First-principles data

| Crystal | Space group | Method | Result |
|---|---|---|---|
| Hf₂TlH | P4/nmm | r2SCAN | volume of the conventional unit cell (Z = 2) 145.7 Å³ |
| HfZrNbN₃ | I4mm | PBEsol | volume of the conventional unit cell 134.8 Å³; number of formula units Z 2; volume per atom 11.23 Å³ |